Simulation summary

- tetragonal HfSn2 in I4/mcm: DFT-PBEsol density of states within about 0.2 eV of the Fermi level 0.578 states/eV per atom
- rhombohedral BaMg4AgZn2 in R-3m: DFT-r2SCAN permittivity at 633 nm (ε1) -12, permittivity at 633 nm (ε2) 25
- TiVO4 in C2/m, at 300 K: r2SCAN+U lattice thermal conductivity (a) 9.1 W/(m K), lattice thermal conductivity (b) 11 W/(m K), lattice thermal conductivity (c) 7.0 W/(m K)
- monoclinic WP2 (tungsten diphosphide) in C2/m, Bi_W, 1 in 12: DFT-r2SCAN density of states within about 0.4 eV of the Fermi level 0.334 states/eV per atom
- Mo4GaGeC2 in P-6m2, -4.5% uniaxial strain along [0001]: DFT-PBEsol volume 12.9 Å³ per atom
- C2/m BiSe2(100) on P21/c Ca3WO6(10-1): r2SCAN+rVV10 work of separation 0.933 J/m², shortest distance across 2.13 Å, interface dipole 0.584 eV
- cubic Li3P (trilithium phosphide) in Pm-3n: r2SCAN+rVV10 share of the positive part of the expansion at 300 K that modes with a negative Grüneisen parameter cancel, by r2SCAN 0.00 %, product of Young's modulus and the square of r2SCAN's mean linear expansion at 300 K with dispersion forces 97.4 J/(m³ K²)
- tetragonal ThCr4Al8 in I4/mmm: DFT-r2SCAN largest spin moment within a sphere 2.89 μB, best other order less best altermagnet -145 meV per magnetic atom
- monoclinic CoFe2Se4 in Cm: r2SCAN + spin-orbit coupling orbital moments (spins along b, Co) 0.057 μB
- YFeGe in P4/nmm: PBEsol+DMFT largest lasting moment of a d shell in the paramagnet 0.459 μB, largest instantaneous moment of a d shell 1.795 μB, mass enhancement of the quasiparticles 1.403
- Ti2WRh9 in R3m: DFT-r2SCAN shear modulus 140 GPa, Young's modulus 359 GPa, Poisson ratio 0.28, density 11.9 g/cm³, hydrostatic bulk modulus 271 GPa, universal anisotropy index 0.15
- CuPt-ordered GaAlAs2 in R3m: r2SCAN + spin-orbit coupling undoped Seebeck coefficient (900 K) -418 μV/K
- Ti5Se8 in C2/m, Br substituting for Se (site 3 of 3), 1 in 16: SevenNet-l3i5 (machine-learned potential) substitution energy 0.26 eV
- rhombohedral MnWF6 in R-3: r2SCAN+U (remark: elastically unstable) elastic constant (C15) 15.7 GPa
- triclinic MgFe3(PO4)3 in P1: r2SCAN+U hole mass (at 8° from the normal to the bc plane) 18 m_e, hole mass (at 7° from b) 36 m_e
- trigonal BaTiAs2O8 in P-3m1: DFT-r2SCAN lowest optical phonon at the zone centre (negative if imaginary) -100.1 cm⁻¹